Within r²SCAN+rVV10, orthorhombic NbP2Se7 (No. 66) is found to have a total spin moment per formula unit of 0.00 μB.